Computed values

Formula & Symmetry & Theory & Remark & Result \\
\hline
FeCoNi & P3m1 & LDA & another spin order may be lower & net moment 4.21 μB/formula unit \\
TiAg & Pm-3m & EV93 & doubtful; another spin order may be lower & magnetic moment 1.13 μB per formula unit \\
FeVO$_4$ & I-4 & r2SCAN+U & - & magnetic moment 0.00 μB per formula unit \\
LaNi$_2$P$_4$ & I4/mmm & r2SCAN & - & total magnetic moment per formula unit 0.00 μB \\
Ce3Al & P63/mmc & B3LYP & - & net magnetic moment 3.9 μB/formula unit \\
Ni$_2$VPO$_7$ & Cm & PBEsol+SOC & other calculations of this phase find no net moment & total spin moment per formula unit 3.99 μB \\
Co$_4$Cu$_5$Ni & P2/m & r2SCAN & another spin order may be lower & net moment 7.86 μB per formula unit \\
Cs$_2$RbCrF$_6$ & Fm-3m & PBEsol & - & magnetic moment 3.0 μB per formula unit \\